* TlPbSb in P-6m2, No. 187: r2SCAN with spin-orbit coupling mean spin-splitting energy ⟨ΔE⟩ at E_F (r²SCAN) 162 meV
* La2NiIrSi2 in Imm2, No. 44: r2SCAN with spin-orbit coupling mean spin-splitting energy ⟨ΔE⟩ at E_F (r²SCAN) 118 meV